DFT results

tetragonal ordered Ba0.5Sr0.5F2 in P4mm by r2SCAN+rVV10 → net spin moment 0.00 μ_B/atom